Computed values

Zr5Rh2In4 [Pbam] by r²SCAN -> unscreened plasma energy of free electrons 2.56 eV, least unscreened plasma energy over polarisations 1.11 eV, lowest plasmon 14.17 eV, sunlight absorbed by an opaque piece 43 %, daylight through a 10 nm film 20 %, width of hyperbolic range 0.01 eV
La2CoB10 [Pbam] by r²SCAN -> unscreened plasma energy of free electrons 2.96 eV, least unscreened plasma energy over polarisations 2.57 eV, lowest plasmon 16.74 eV, sunlight absorbed by an opaque piece 59 %, daylight through a 10 nm film 36 %, width of hyperbolic range 0.00 eV
Sc3Cu4Ge2Si2 [Immm] by r²SCAN -> unscreened plasma energy of free electrons 3.13 eV, least unscreened plasma energy over polarisations 2.40 eV, lowest plasmon 16.13 eV, sunlight absorbed by an opaque piece 48 %, daylight through a 10 nm film 20 %, width of hyperbolic range 0.00 eV
CaLaSb4 [Cmmm] by r2SCAN+rVV10 -> unscreened plasma energy of free electrons 5.65 eV, least unscreened plasma energy over polarisations 1.40 eV, lowest plasmon 12.57 eV, plasmonic quality −ε1/ε2 at 633 nm 0.37, sunlight absorbed by an opaque piece 39 %
Ru5GaGe4 [P4/mmm] by r²SCAN -> unscreened plasma energy of free electrons 6.04 eV, least unscreened plasma energy over polarisations 5.28 eV, lowest plasmon 20.73 eV, sunlight absorbed by an opaque piece 42 %, daylight through a 10 nm film 27 %, width of hyperbolic range 0.00 eV
VCo8 [I4/mmm] by r²SCAN -> unscreened plasma energy of free electrons 4.77 eV, least unscreened plasma energy over polarisations 4.52 eV, lowest plasmon 12.13 eV, plasmonic quality −ε1/ε2 at 633 nm 0.34, sunlight absorbed by an opaque piece 33 %, daylight through a 10 nm film 17 %
Mg4Pd2PtAg [No. 166] by r²SCAN -> unscreened plasma energy of free electrons 7.06 eV, least unscreened plasma energy over polarisations 6.95 eV, lowest plasmon 14.36 eV, plasmonic quality −ε1/ε2 at 633 nm 1.7, sunlight absorbed by an opaque piece 21 %, daylight through a 10 nm film 44 %
Ca3YPd8 [No. 160] by r²SCAN -> unscreened plasma energy of free electrons 3.61 eV, least unscreened plasma energy over polarisations 3.46 eV, lowest plasmon 8.79 eV, plasmonic quality −ε1/ε2 at 633 nm 0.32, sunlight absorbed by an opaque piece 40 %, daylight through a 10 nm film 29 %